Computed values

1. K₂N₄NpPa (P2/m, monoclinic): r2SCAN meta-GGA magnetisation 0.17 T
2. YV₀.₂₅Co₀.₇₅O₃ (Pnma, orthorhombic), random solid solution: r²SCAN+U mean sizes of spin moments in atomic spheres (Co) 0.69 μB, mean sizes of spin moments in atomic spheres (V) 0.95 μB
3. C11H11CdNO5 (P-1): HSE06 hybrid DFT calculated band gap 4.44 eV
4. half-Heusler MgPdSb (F-43m, cubic): r2SCAN meta-GGA density 6.69 g/cm³, energy above competing phases -50 meV/atom, states at Fermi level 0.41 per eV per atom
5. AuSbSr (P6₃/mmc, hexagonal): r2SCAN meta-GGA lowest optical phonon at the zone centre (negative if imaginary) 38.95 cm⁻¹
6. Ta₂V₃ (Fmmm, orthorhombic): r2SCAN meta-GGA lowest optical phonon at the zone centre (negative if imaginary) 57.18 cm⁻¹
7. BiGa₁₄In (Amm2, orthorhombic): r2SCAN meta-GGA field gradient Vzz (In) 3.38 ×10²¹ V/m², field gradient's asymmetry (In) 0.36, quadrupole coupling size (In) 63.2 MHz, highest NQR line (In) 10.4 MHz, field gradient Vzz (Bi) 6.02 ×10²¹ V/m², field gradient's asymmetry (Bi) 0.39
8. rhombohedral germanium(II) telluride, (11-20) surface plane, GeTe termination above GeTe: r²SCAN+rVV10 outer atoms move out from slab middle (Te) 0.02 Å, outer atoms move out from slab middle (Ge) -0.22 Å
9. Cu₂O₅Pr₂ (Pbam, orthorhombic), for T = 300 K: r2SCAN meta-GGA lattice thermal conductivity (a) 2.3 W/(m K), lattice thermal conductivity (b) 2.1 W/(m K), lattice thermal conductivity (c) 3.7 W/(m K)
10. C₇H₆INO₄S (P2₁/c, monoclinic): r²SCAN+rVV10 electrons per atom (filled shells, N 2p) 3.5, band centre from the valence band top (filled shells, N 2p) -4.14 eV, electrons per atom (filled shells, S 3p) 1.5, band centre from the valence band top (filled shells, S 3p) -7.37 eV, electrons per atom (filled shells, I 5p) 4.6, band centre from the valence band top (filled shells, I 5p) -1.29 eV
11. BiTi₂ (I4/mmm, tetragonal), (101) surface plane, half a plane of Bi termination above Ti: r2SCAN meta-GGA mean surface energy 1.38 J/m², mean tensile surface stress averaged over directions 0.8 N/m
12. YCrFeSi2 (I-4m2): r²SCAN + spin-orbit coupling magnetic anisotropy constant 0.87 MJ/m³, magnetic anisotropy energy 0.22 meV per magnetic atom
13. AlS (R3m), interstitial Co: r²SCAN+rVV10, against HSE06's band edges defect's donor level, below the conduction-band bottom 1.49 eV, defect's acceptor level, above the valence-band top 2.13 eV, defect's deepest level, from the nearer band edge 0.72 eV
14. Ca₃Ge₀.₀₉₅Sn₀.₉₀₅O (Pm-3m, cubic), random solid solution: r2SCAN meta-GGA formation energy -1.80 eV/atom
15. W(110) deposited on CaO(110): r²SCAN+rVV10 spacing 2.28 Å
16. BaCuGeSr (R3m, rhombohedral): r²SCAN+rVV10 reflectance (450 nm) 36 %, reflectance (550 nm) 37 %, reflectance (633 nm) 39 %, reflectance (650 nm) 40 %
17. IrRh₃ (Pm-3m, cubic), (111) surface plane, t_film = 6.6 Å: PBEsol+DMFT calculated band gap 0.00 eV
18. Cu₅Mg (P-62m, hexagonal): r2SCAN meta-GGA colour CIELAB (L*) 89, colour CIELAB (a*) 2, colour CIELAB (b*) 9, colour CIELAB (C*) 9
19. HgIn₄P₄Se (R3m, rhombohedral), same cell size and shape as HgIn₄P₄S: r2SCAN meta-GGA hole mass (harmonic mean over directions) 0.186 m_e
20. Zr2PTe2 (R-3m): r²SCAN+rVV10 shear modulus 30.1 GPa, Young's modulus 73.8 GPa, Poisson ratio 0.23, density 6.19 g/cm³, hydrostatic bulk modulus 39.6 GPa, universal anisotropy index 1.8
21. Ba₃Cu₂Pd₂ (C2/m, monoclinic), (010) surface plane, t_film = 6.6 Å: HSE06 hybrid DFT density of states within about 0.2 eV of the Fermi level 0.545 states/eV per atom
22. F₆MgPt (R-3, rhombohedral): r2SCAN meta-GGA formation energy -2.42 eV/atom
23. NbO₄Ru (C2/m, monoclinic), NSP calculation: r2SCAN meta-GGA density 6.43 g/cm³, cohesive energy 6.04 eV/atom, states at Fermi level 0.514 per eV per atom
24. Sc₅Sn₃/α-Ga₂O₃(0001) contact: r²SCAN with HSE06 band edges (remark: this method failed its lab check) electron barrier 0.15 eV, hole barrier 4.47 eV